DFT results

r2SCAN+SOC run on orthorhombic NiNbB2 (Pnma, No. 62) (remark: The undoped crystal's own electrons and holes change the coefficient by 10 μV/K or more up to 10²¹ per cm³ at 300 K, up to 10²¹ at 600 K and up to 10²¹ at 900 K, and the second set's often at heavier doping and lower temperature too. Those values, of which some even have their sign reversed, hang on the overlap, and on giving electrons and holes the same relaxation time. r2SCAN can close a real gap) finished: undoped conductivity over relaxation time (300 K) = 170 ×10¹⁸ per Ω m s, undoped conductivity over relaxation time (600 K) = 180 ×10¹⁸ per Ω m s, undoped conductivity over relaxation time (900 K) = 180 ×10¹⁸ per Ω m s
HSE06+SOC run on monoclinic ordered GeTe0.2Se0.8 (C2/m, No. 12) finished: undoped conductivity over relaxation time (best conducting, 300 K) = 0.0033 ×10¹⁸ per Ω m s, undoped conductivity over relaxation time (best conducting, 600 K) = 0.27 ×10¹⁸ per Ω m s, undoped conductivity over relaxation time (best conducting, 900 K) = 1.7 ×10¹⁸ per Ω m s, undoped conductivity over relaxation time (second, 300 K) = 0.0028 ×10¹⁸ per Ω m s, undoped conductivity over relaxation time (second, 600 K) = 0.24 ×10¹⁸ per Ω m s, undoped conductivity over relaxation time (second, 900 K) = 1.4 ×10¹⁸ per Ω m s